With PET-OMAD-S (machine-learned potential), we obtain for monoclinic As1 Bi3 Ge2 Zn2 in C2 (same cell size and shape as Zn2Sn2Bi3As) a frequency of the lowest Γ-point optical mode (negative values denote imaginary frequencies) of 37.81 cm-1.

Calculations on monoclinic Ni1 Sc6 Se5 in C2/m with r2SCAN yield a g(E_F) of 0.23 per eV per atom.

Calculations on monoclinic Li5 O5 Ru1 in C2/m with r2SCAN shifted to the HSE06 gap yield a zero-frequency electronic refractive index of 2.20, an electronic contribution to the dielectric constant of 4.84, a refractive index n (λ = 589 nm) of 2.38, a long-wavelength birefringence of 0.213, a birefringence at a wavelength of 589 nm of 0.362 and an Abbe number V_d of 6.7.

Calculations on triclinic Cr1 F12 Rb6 in P-1 with r2SCAN yield a Cr magnetic moment of 1.60 μB.

With r2SCAN, we obtain for La2Au3Ge in Fmmm an intensity reflection coefficient at 450 nm of 41 %, an intensity reflection coefficient at 550 nm of 48 %, an intensity reflection coefficient at 633 nm of 51 % and an intensity reflection coefficient at 650 nm of 51 %.

Calculations on a neutral Si-site vacancy (next to 4 Mo, 1 Nb and 5 Si) in orthorhombic Mo2 Nb1 Si6 in C222 (supercell size: 36 atoms) with HSEsol yield an average DOS within approximately ±0.4 eV of the Fermi level of 0.278 states/eV per atom.

With r2SCAN, we obtain for CoGaGe in P4/nmm a slope of ω(P) for the highest-energy phonon of 4.0 cm-1/GPa, a mode Grüneisen parameter γ of the highest optical phonon of 1.83, a smallest Gruneisen parameter of phonon modes at 50 cm-1 and above of 1.4 and an incompressibility of 129 GPa.

With HSE06+SOC, we obtain for electrons in Ga2AlN3 in Imm2 a S at carrier concentration 1e+18 cm⁻³ and T = 600 K of -400 uV/K, a S at carrier concentration 1e+19 cm⁻³ and T = 600 K of -210 uV/K and a S at carrier concentration 1e+20 cm⁻³ and T = 600 K of -69 uV/K.

With HSE06, we obtain for monoclinic C11H14N2O7S in P21 a calculated minimum direct band gap of 4.91 eV and a calculated band gap with SOC of 4.89 eV.

Calculations on a titanium disulfide contact to gallium selenide monolayer with r2SCAN+rVV10 yield an unrelaxed work of adhesion of 0.239 J m-2, an out-of-plane spacing between the 2D layer and the electrode of 3.40 Å, a contact work function of 5.98 eV and a vacuum level shift on adding the 2D layer of -0.272 eV.

Calculations on orthorhombic Be1 Ra1 S4 Si1 in I222 with r2SCAN yield a mean atomic volume of 25.0 Å³/atom.

With LDA, we obtain for orthorhombic Au5 Pd2 Zn1 in Pbam an average DOS within approximately ±0.4 eV of the Fermi level of 0.294 states/eV per atom.